First-principles data

We ran a calculation of effective masses (r²SCAN on HSE06's structure, without spin-orbit coupling) on Zn3B4O9 (space group Cmm2, no. 35) and found that its electron DOS mass is 0.45 m_e, its valence-band DOS effective mass is 7.87 m_e, its avg. mh* is 6.01 m_e, its closest approach in energy of the next band to the lowest conduction band in the vicinity of the CBM is 1.62 eV, its lightest principal electron mass is 0.43 m_e and its m*e along the heaviest axis is 0.48 m_e.

When CsTlO2 (space group P63/mmc) is calculated with r2SCAN, the electron DOS mass is 0.34 m_e, the valence-band DOS effective mass is 11.09 m_e, the average hole effective mass (r2SCAN) is 1.94 m_e, the closest approach in energy of the next band to the lowest conduction band in the vicinity of the CBM is 0.74 eV, the lightest principal electron mass is 0.35 m_e and the m*e along the heaviest axis is 0.36 m_e.

We ran r2SCAN on cubic PbTiO3 (space group Pm-3m) and found that its electron DOS mass is 5.92 m_e, its valence-band DOS effective mass is 1.13 m_e, its closest approach in energy of the next band to the lowest conduction band in the vicinity of the CBM is 0.00 eV, its lightest principal electron mass is 0.76 m_e, its m*e along the heaviest axis is 0.76 m_e and its magnitude of the exchange splitting of the conduction band edge is 0.00 eV.

We ran r2SCAN on orthorhombic CaHfO3 (space group Pnma) and found that its electron DOS mass is 0.93 m_e, its valence-band DOS effective mass is 2.20 m_e, its closest approach in energy of the next band to the lowest conduction band in the vicinity of the CBM is 0.10 eV, its lightest principal electron mass is 0.71 m_e, its m*e along the heaviest axis is 1.31 m_e and its magnitude of the exchange splitting of the conduction band edge is 0.00 eV.